Calculated properties

Crystal, Space group, System, Functional, Result
Mo2CoNiSi2, R3m, "Sb substituting for Si (4-fold site), 1 in 8", PET-OMat-S (machine-learned potential), substitutional energy 1.26 eV
Bi5CuS8, C2, at a temperature of 300 K, r2SCAN, median mean free path of heat carriers 23 nm; median vg (heat carriers) 1.6 km s⁻¹; median relaxation time τ of the heat carriers 15 ps
La2Ru3Ir, R-3m, -, r2SCAN, calculated fundamental gap including spin–orbit effects 0.00 eV
Hf3Co7Ni2, R-3m, -, r2SCAN, absolute value of the spin moment μS at the Ni site (SOC included) 0.20 μB; spin contribution to the total magnetic moment with SOC 8.72 μB per formula unit